Fr2ScBr5 (P4/mmm) by r2SCAN+rVV10 shifted to the HSE06 gap => direct absorption onset at α = 1 μm⁻¹ 4.44 eV, calculated onset–gap separation (E_onset − E_gap) 0.37 eV, direct absorption onset at α = 10 μm⁻¹ 4.72 eV, absorption coefficient at 589 nm from direct transitions 0.00 per μm, ideal PCE at 0.5 μm absorber thickness (direct transitions only) 0.0 %
NiPd4 (I4/mmm), neutral missing Pd atom, site 4e at 0 0 0.2, Pd-rich by DFT (r2SCAN) => unrelaxed defect formation energy 1.40 eV, change in net magnetic moment 0.2 μB
pyrite-type GeN2 by DFT (r2SCAN) => electron–LO-phonon coupling constant α_e 0.773, electron polaron stabilization energy 64 meV, polaronic electron mass 0.61 m₀, α_h 0.926, stabilisation energy of the hole polaron 77 meV, m* (hole polaron) 0.71 m₀
Al2SeS (P3m1) by hybrid DFT (HSE06) => calculated band gap E_g 1.0 eV
BaZnGa (Cmce) by DFT (r2SCAN) => unscreened free-electron (Drude) plasma energy 3.57 eV, lowest unscreened intraband plasma energy over electric-field directions 1.74 eV, lowest-energy plasmon 9.65 eV, localized surface plasmon resonance quality factor −ε_1/ε_2 at 633 nm 0.66, absorptance averaged over the solar spectrum in the opaque limit 44 %, visible transmittance T_vis at a film thickness of 10 nm 50 %
In3GaS4Te2 (Cm), at 1.5 GPa by DFT (r2SCAN) => cell volume per atom 28 Å3/atom
Ni2MnRhO6 (R3) by r2SCAN+U => modulus of rigidity (G) 102 GPa, Young's modulus E 264 GPa, Poisson ratio 0.29, density 6.31 g/cm^3, bulk modulus B 209 GPa, elastic anisotropy index Aᵁ 0.23
La3Pd20Si6 (Fm-3m) by DFT (r2SCAN) => La 5d PDOS at E_F (states/eV/La atom) 0.49, La 4f PDOS at E_F (states/eV/La atom) 0.045, Pd 4d PDOS at E_F (states/eV/Pd atom) 0.21, Si 3p PDOS at E_F (states/eV/Si atom) 0.45
Sr3US7 (Imm2) by r2SCAN+rVV10 => average Sr Bader charge 1.54 e, average U Bader charge 2.13 e, average S Bader charge -0.96 e
Zr2V3Ru (P63/mmc), Hf substituting for Zr, 1 in 12 by DFT (r2SCAN) => electronic DOS in a window of about ±0.4 eV centered on the Fermi energy 0.954 states/eV per atom
Ti4Zn2N (Fd-3m), (100) surface by DFT (r2SCAN) => E_vac − E_F 4.1 eV
Nb2V4W5 (P-1) by DFT (r2SCAN) => E_form 0.0 eV atom⁻¹